At the r²SCAN level, Nb4CoBe (C2, monoclinic) shows a unit cell volume (Z = 10) of 908.4 Å³.
According to DFT-LDA, B2 RhGa (Pm-3m, cubic) has a volume of the conventional unit cell of 26.38 Å³ and a number of atoms in the cell of 2.
According to r²SCAN, CaAg2GeS4 (Pmn21, orthorhombic) has a volume of the conventional unit cell (Z = 2) of 384.6 Å³.
According to r²SCAN, K3Mg2H7 (I4/mmm, tetragonal) has a unit cell volume (24 atoms) of 344.4 Å³.
At the HSE level, Ge3SnSeTe3 (P4/mmm, tetragonal) shows a unit-cell volume of 216.2 Å³, a number of formula units Z of 1 and a volume per atom of 27.02 Å³.
According to r2SCAN+rVV10, K2RuTaO6 (Fm-3m, cubic) has a unit cell volume (40 atoms) of 484.0 Å³ and a volume per atom of 12.10 Å³.
According to r²SCAN, CoN (cobalt mononitride) (F-43m, cubic) has a volume of the conventional unit cell (Z = 4) of 76.88 Å³.
At the PET-MAD-S 1.6 (machine-learned potential) level, LaYAl2O6 (I-42m, tetragonal) shows a unit cell volume (20 atoms) of 209.8 Å³ and a volume per atom of 10.49 Å³.
At the DFT-LDA level, MgHg5SeTe5 (P3m1) shows a unit cell volume (Z = 1) of 395.9 Å³.
At the r²SCAN level, Zr2Ti3Tc2Zn (P4/mmm, tetragonal) shows a unit cell volume of 137.0 Å³ and a number of atoms in the cell of 8.
At the GGA-PBE level, ordered In0.25Ga0.75N (Cm, monoclinic) shows a unit cell volume of 207.3 Å³ and a number of atoms in the cell of 16.
According to r2SCAN+D3(BJ), InSbSSe2 (P3m1, trigonal) has a unit cell volume of 126.6 Å³, a number of atoms in the cell of 5 and a volume per atom of 25.33 Å³.